1. half-Heusler FeSbTa: PBE cell volume 211.0 Å³, number of atoms in the cell 12, volume per atom 17.58 Å³
2. Au$_{3}$CsS$_{2}$ (No. 164): r2SCAN conventional cell volume 180.1 Å³, number of formula units Z 1, volume per atom 30.02 Å³
3. alpha-MnTe (No. 194): PBE (remark: not the ground state) unit-cell volume (Z = 2) 91.31 Å³
4. CsTlI3 (Cmcm): r2SCAN+rVV10 unit-cell volume (20 atoms) 867.0 Å³
5. cubic SrMoO3 (Pm-3m): r2SCAN cell volume 63.35 Å³, number of formula units Z 1
6. Rb2AuBr3Cl (Amm2): HSE06 cell volume (Z = 2) 528.8 Å³, volume per atom 37.77 Å³
7. Mg$_{2}$O$_{6}$SiTi (No. 146): r2SCAN unit cell volume (hexagonal axes) 283.8 Å³, number of formula units Z 3, volume per atom 9.460 Å³
8. AlAsGaP (No. 8): PBEsol volume of the unit cell 171.8 Å³, number of atoms in the cell 8
9. Cd$_{4}$Ge$_{3}$SiSr$_{4}$ (No. 107): HSE06 unit cell volume 633.2 Å³, number of formula units Z 2
10. anatase (O$_{2}$Ti): SevenNet-0 (machine-learned potential) volume of the unit cell 140.9 Å³, number of atoms in the cell 12, volume per atom 11.74 Å³
11. Pt$_{3}$Sc$_{2}$Zr (No. 71): SevenNet-l3i5 (machine-learned potential) unit cell volume 231.1 Å³, number of formula units Z 2
12. scheelite-type BaO$_{4}$W: rSCAN unit cell volume (24 atoms) 401.8 Å³
13. PbSiSn$_{2}$ (No. 160): LAK cell volume (hexagonal axes, 12 atoms) 420.0 Å³
14. CuZr$_{3}$ (No. 221): revPBE unit cell volume (4 atoms) 81.86 Å³, volume per atom 20.47 Å³
15. Sc3Zr2Zn (P4/mmm): r2SCAN cell volume 132.2 Å³, number of atoms in the cell 6
16. Al$_{4}$Mg (No. 166): PET-MAD-S 1.6 (machine-learned potential) unit cell volume (hexagonal axes, 15 atoms) 255.5 Å³